Within HSE06, a (100)-oriented film of ordered Mg0.25Zn0.75O (thickness of about 11 Å, with substitution of the outermost Zn by Sn) is found to have an electron affinity χ of 2.82 eV.
Fm-3m KI(100) on P42/mnm SnO2(100) was studied in r2SCAN+rVV10, where its ideal work of separation equals 0.493 J m⁻², its shortest interatomic distance across the interface equals 2.59 angstrom and its interface dipole barrier equals -1.73 eV.
Within r2SCAN+U shifted to the HSE06 gap, Ba3Cr2O6 (R-3c, #167) is found to have a refractive index n (λ → ∞) of 2.06, an ion-clamped dielectric constant of 4.25, a refractive index n (λ = 589 nm) of 2.11, a static electronic birefringence of 0.093, a birefringence at 589 nm of 0.109 and an Abbe no. of 31.
LaPd6Bi (112) (P4/mmm, #123) (outermost layer LaPd6Bi, subsurface LaPd6Bi) was studied in r2SCAN, where its half the trace of the surface stress tensor (tensile positive) equals 2.1 N/m.
AgAuAl2O4 (C2) was studied in DD-PBE0, where its theoretical direct gap Eg,dir equals 3.933 eV.
MgSc2Ta3N6 (C2/m, #12) was studied in r2SCAN, where its cell volume per atom equals 10.7 Å³/atom.
An Au_Pd center (8-fold site) in BaPd3Ga4 (P4/mmm, #123) (doped with 8.33% gold) was studied in HSE03, where its D(E) averaged from about 0.4 eV below to about 0.4 eV above EF equals 0.386 states/eV per atom.
ScRhIrAl (F-43m) was studied in r2SCAN, where its imaginary dielectric function ε2 (interband only) at 0.5 eV equals 68, its imaginary dielectric function ε2 (interband only) at 0.75 eV equals 61, its imaginary dielectric function ε2 (interband only) at 1 eV equals 48, its imaginary dielectric function ε2 (interband only) at 1.25 eV equals 39, its imaginary dielectric function ε2 (interband only) at 1.5 eV equals 32 and its imaginary dielectric function ε2 (interband only) at 2 eV equals 16.
PtSnS4 (P2/m, #10) was studied in HSE06 with spin–orbit coupling, where its σ/τ (undoped, best-conducting axis, 900 K) equals 0.00024 ×10¹⁸ per Ω m s, its undoped conductivity-to-relaxation-time ratio in the second most conductive principal direction at 900 K equals 0.00014 ×10¹⁸ per Ω m s and its undoped σ/τ along the least conducting axis at 900 K equals 0.00013 ×10¹⁸ per Ω m s.
TlTiF5 (Imma, #74) was studied in r2SCAN, where its occupation n_6s per Tl atom equals 1.9, its DOS-weighted average of E − E_VBM over occupied Tl 6s states equals -1.25 eV, its occupation n_6p per Tl atom equals 0.3, its DOS-weighted average of E − E_VBM over occupied Tl 6p states equals -3.30 eV, its occupation n_3d per Ti atom equals 1.7 and its DOS-weighted average of E − E_VBM over occupied Ti 3d states equals -4.14 eV.
Within r2SCAN with HSE06 band edges, a Li_Zn center in ordered Mg0.125Zn0.875O (Cm, #8) (at (0.58, 0, 0.67) on Wyckoff site 2a, growth optimized to form this defect) (remark: further charges may be stable) is found to have a formation energy with the Fermi level at midgap of 0.78 eV.
Within r2SCAN, ordered Hg0.5Cd0.25Zn0.25S (I-42m, #121) is found to have an average phonon frequency of the Hg atoms of 57 cm-1, an average phonon frequency of the Cd atoms of 97 cm-1, an average phonon frequency of the Zn atoms of 143 cm-1 and an average phonon frequency of the S atoms of 248 cm-1.
Within r2SCAN+rVV10, amorphous Ta0.57Hf0.36Si0.07O2.29 (remark: a learned potential made the glass; this method failed its lab check; its conductivities tend to be low) is found to have an Allen–Feldman thermal conductivity κAF at T = 100 K of 0.356 W/mK, an Allen–Feldman thermal conductivity κAF at T = 150 K of 0.478 W/mK, an Allen–Feldman thermal conductivity κAF at T = 200 K of 0.568 W/mK, an Allen–Feldman thermal conductivity κAF at T = 250 K of 0.634 W/mK, an Allen–Feldman thermal conductivity κAF at T = 400 K of 0.749 W/mK and an Allen–Feldman thermal conductivity κAF at T = 500 K of 0.788 W/mK.
Within r2SCAN, Zr4FeAg (P4/mcc, #124) is found to have a cell volume per atom of 20.2 Å³/atom.
Within PBEsol, IrAgCu3 (Cm) (+3.6% biaxial strain in the (001) plane) is found to have a minimum optical phonon frequency ω_min at the Γ point (imaginary modes negative) of 55.60 cm-1.
Y3RuZn2 (P4/mmm, #123) was studied in BEEF-vdW, where its formation energy equals -0.41 eV per atom.